Simulation summary

We ran r²SCAN+DMFT at 600 K with J = 0.3 eV and a fixed double counting on Zr3Co2Pd2Sn3 (space group I-4m2, No. 119) (j: 0.3, double counting: fixed, bands: r2scan, kelvin: 600) and found that its magnetic-ion contribution to the states at the poorer edge of the DMFT gap (0 if there is no gap or a wide band sets it) is 0.00 %.

We ran PBEsol+DMFT at 600 K with a fixed double counting on Pr2Mn3CoGe4 (space group P-4m2, No. 115) (remark: 4f levels left out) and found that its magnetic-ion contribution to the states at the poorer edge of the DMFT gap (0 if there is no gap or a wide band sets it) is 0.00 %.

When ZnMnS2 (space group P3m1, No. 156) is calculated with r²SCAN+DMFT at 600 K, the magnetic-ion contribution to the states at the poorer edge of the DMFT gap (0 if there is no gap or a wide band sets it) is 0.00 %.

When NaMn6N9 (space group P-62m, No. 189) (double counting: following, bands: pbesol, kelvin: 600) is calculated with PBEsol+DMFT at 600 K, the magnetic-ion contribution to the states at the poorer edge of the DMFT gap (0 if there is no gap or a wide band sets it) is 0.00 % and the DMFT average long-lived local moment per Mn atom is 0.60 μ_B.